{"formula": "FeUI6", "sg": "C2/m", "xc": "r2SCAN+U+rVV10", "spacing between the uppermost valence band and the next one of like spin [eV]": 0.00}
{"formula": "CuZnMnSnSe4", "sg": "I-4", "xc": "r2SCAN+rVV10", "spacing between the uppermost valence band and the next one of like spin [eV]": 0.71}
{"formula": "CoP4O12", "sg": "P21", "xc": "r2SCAN+U", "spacing between the uppermost valence band and the next one of like spin [eV]": 0.00}
{"formula": "VTiS3", "sg": "R-3", "xc": "DFT-r2SCAN", "spacing between the uppermost valence band and the next one of like spin [eV]": 0.18}
{"formula": "V4MgO10", "sg": "P-1", "xc": "r2SCAN+U", "spacing between the uppermost valence band and the next one of like spin [eV]": 0.08}
{"formula": "cobalt(II) carbonate", "sg": "Cmcm", "xc": "r2SCAN+U", "spacing between the uppermost valence band and the next one of like spin [eV]": 0.13}
{"formula": "Mn2Sr3O6", "sg": "I4/mmm", "xc": "r2SCAN+U", "spacing between the uppermost valence band and the next one of like spin [eV]": 0.00}
{"formula": "CuCaKF6", "sg": "Imma", "xc": "DFT-r2SCAN", "spacing between the uppermost valence band and the next one of like spin [eV]": 0.59}